La-Pt-Ga compound LaPt3Ga5 (Pnma) by r²SCAN -> states at the Fermi level per eV per atom of its element (La 5d) 0.54, states at the Fermi level per eV per atom of its element (La 4f) 0.10, states at the Fermi level per eV per atom of its element (Pt 5d) 0.19, states at the Fermi level per eV per atom of its element (Ga 4s) 0.051, states at the Fermi level per eV per atom of its element (Ga 4p) 0.28
BaSiB2Se6 (P1) by r²SCAN (remark: signs depend on the cell's orientation) -> Pockels coefficient (r22) 3.07 pm/V, Pockels coefficient (r11) 2.20 pm/V, Pockels coefficient (r33) 1.85 pm/V, Pockels coefficient (r13) 1.49 pm/V, Pockels coefficient (r53) -1.48 pm/V, Pockels coefficient (r31) -1.28 pm/V
Ti-V-Mo-Mn compound TiVMoMn (P4mm) by r²SCAN -> mean spins with what they induce (V) 0.99 μB, mean spins with what they induce (Mn) 2.47 μB
Rb2Zn5As4 (Cmcm) by HSE -> theoretical least direct gap 1.43 eV
Zr6C2N (C2/m) by r²SCAN -> net moment 0.00 μB/atom
Y-Co-Sn compound Y4Co2Sn5 (C2/m) by r²SCAN -> log moment slope with log volume 1.68, hydrostatic bulk modulus 72.1 GPa
Nb-Pd-Sn compound NbPd12Sn3 (P4/mmm) by r²SCAN -> absorption of a small sphere in water (400 to 700 nm) 12 μm²/μm³, absorption of a small sphere in water (700 to 1350 nm) 2.7 μm²/μm³
Ca3In2As4 (Pnnm), As vacancy, site 4g at 0.26 0.57 0 by r2SCAN+rVV10 with HSE06 band edges -> zero phonon line (electron capture at charge +1) 0.50 eV, relaxation energy (electron capture at charge +1) 0.34 eV, mean phonon energy (electron capture at charge +1) 17 meV, lower bound on the Huang Rhys factor (electron capture at charge +1) 20.3, classical barrier to nonradiative capture (electron capture at charge +1) 0.02 eV
BeSeO4·4H2O (Cmce) by r2SCAN+rVV10 -> hole mass (along c) 2.0 m_e, hole mass (along a) 20 m_e
CaFe6As4 (P-6m2) by r²SCAN -> net moment 0.00 μB/atom
CrMo2Se4S2 (Pc) by r2SCAN+rVV10 -> vibrational free energy (50 K) 41 meV/atom, vibrational free energy (100 K) 39 meV/atom, vibrational free energy (200 K) 25 meV/atom, vibrational free energy (298 K) 2 meV/atom, vibrational free energy (600 K) -111 meV/atom, vibrational free energy (1000 K) -319 meV/atom
Zr-Ir-Au compound Zr6IrAu (I4/mmm) by r²SCAN -> states at Fermi level with spin-orbit coupling 0.70 per eV per atom
amorphous Co84Hf16 by r²SCAN (remark: a learned potential made the glass) -> density 10.430 g/cm³, formation energy -0.041 eV/atom
PtSTe on WSeTe by r2SCAN+rVV10 with HSE06 band edges -> electron barrier from the lower sheet into the upper -0.496 eV
Li3FeN2 (Ibam) by r²SCAN -> energy above hull 0.0 meV/atom, cohesive energy 3.73 eV/atom, density 3.16 g/cm³
HfS3 (hafnium sulfide) (P21/m), substitutional La impurity at the Hf site, 1 of 8 replaced by r2SCAN+D3(BJ) -> net spin moment of the cell 1 μB, largest spin moment on one atom 0.078 μB
CuCo2(PO4)2 (P21/c) by r2SCAN+U -> largest atomic moment 2.55 μB, magnetisation 0.00 T, lead of parallel spins over the best other order -4 meV per magnetic atom
BaSn3O4 (barium tin oxide) (R3m), (0001) surface by r²SCAN -> surface energy 0.23 J/m2
In2B2O4SeS (Cm) by AK13 -> mean electron mass 0.68 m_e
LaRhTe (P3m1) by r²SCAN -> volume 24.6 Å³/atom
LiAl4O5(OH)3 (Pm) by r²SCAN -> shear modulus 112 GPa, Young's modulus 271 GPa
Ti3Sn5S12 (Pm) by r2SCAN+rVV10 shifted to the HSE06 gap -> theoretical onset above band gap 0.20 eV, onset of direct absorption at 10 per μm 1.87 eV, direct absorption at 589 nm 35 per μm, efficiency of an ideal solar cell 0.5 μm thick by direct absorption 24.8 %
SrSiN2 (P21/c), Li on Sr's site, in the growth that favours it most by r2SCAN with HSE06 band edges (remark: further charges may be stable) -> formation energy with Fermi level in mid gap 0.93 eV
Ba2Sr2Zn4Si3Ge (I4mm) by r2SCAN+SOC -> volume 24.7 Å³/atom